Calculated properties

| crystal | symmetry | method | unit cell volume (16 atoms) [Å³] |
|---|---|---|---|
| ordered LiIn0.5Al0.5Se2 | I-4, No. 82 | DFT-PBEsol | 389.0 |